Simulation summary

| compound | space group | system | theory | energy relative to the unstrained cell [meV/atom] | uniaxial stress, positive in tension [GPa] |
|---|---|---|---|---|---|
| cubic intermetallic HfWMn4 | F-43m, cubic | +3% uniaxial strain along [111] | PET-OMAD-S (machine-learned potential) | 5.572 | 4.657 |